1. monoclinic LiNaH$_{4}$O$_{2}$BrI (Pm, no. 6): hybrid DFT (HSE06) volume 16.1 Å³/atom
2. tetragonal Fe$_{3}$P (I$\bar{4}$, no. 82): PBE0 volume 12.6 Å³/atom
3. cubic AuSrBaAs (F$\bar{4}$3m, no. 216): DFT (r2SCAN) volume 29.8 Å³/atom
4. trigonal ZrYSbO$_{6}$ (P$\bar{3}$1m, no. 162): MACE-MPA-0 (machine-learned potential) volume 14.0 Å³/atom
5. monoclinic Pt$_{4}$Cs$_{2}$SeS$_{5}$ (Cm, no. 8): hybrid DFT (HSE06) volume 26.6 Å³/atom
6. tetragonal Nb$_{2}$FeLaO$_{7}$Cl (P4/mmm, no. 123): DFT (r2SCAN) volume 14.8 Å³/atom
7. orthorhombic Nb$_{3}$Ta$_{2}$B$_{6}$ (Cmmm, no. 65): DFT (r2SCAN) volume 10.7 Å³/atom
8. orthorhombic CoVNb (Amm2, no. 38): DFT (r2SCAN) volume 13.9 Å³/atom
9. rhombohedral Ca$_{2}$S (R$\bar{3}$m, no. 166): r²SCAN+rVV10 volume 29.6 Å³/atom
10. KRb₃Se₂ (#115): WC volume 41.0 Å³/atom
11. monoclinic Mg$_{2}$Ge$_{2}$PSb$_{2}$As (C2, no. 5): DFT (PBEsol) volume 26.8 Å³/atom
12. hexagonal Hf$_{2}$N$_{2}$Se (P6$_{3}$/mmc, no. 194): MS0 volume 14.7 Å³/atom